With r²SCAN, we obtain for Ru3MgLa2 (space group R-3m) a max. atomic moment of 0.86 μB and an abs(P(EF)) of 0.0 %.
With VASP (PBEsol with hybrid band edges), we obtain for GaN with 30% AlN, doped with 10^16.8 cm⁻³ Mg, grown at 1000 °C with anion share 1 an acceptor depth of 0.736 eV.
With r²SCAN, we obtain for V4TiB4P3 (space group P-6m2) a r2SCAN square-wire resistivity ρ (w = 8 nm, T = 300 K) of 33.5 uOhm cm.
Calculations on LaScGe (space group I4/mmm) with r²SCAN yield a heat of formation of -0.8 eV atom⁻¹.
Calculations on AlAs with r²SCAN yield a ρ of 3.70 g/cm3 and an energy above the convex hull of competing phases of -631 meV atom⁻¹. In the lab, AlAs (F-43m) shows a density of 3.76 g/cm³ (zincblende).
With r2SCAN+rVV10, we obtain for SnBO2F (space group C2) a ρ of 4.12 g/cm3, an energy above the convex hull of competing phases of 104 meV atom⁻¹ and a cohesive energy Ec of 5.51 eV atom⁻¹.
Calculations on AcON3 (space group I4/mmm) with r2SCANh yield a computed smallest valence-to-conduction band separation at the same k-point of 3.50 eV and a ρ of 5.83 g/cm3.
With HSE06@PBE, we obtain for rutile-type ZnF2 a computed Eg (direct) of 6.117 eV. When it is measured, the band gap is 7.0 eV.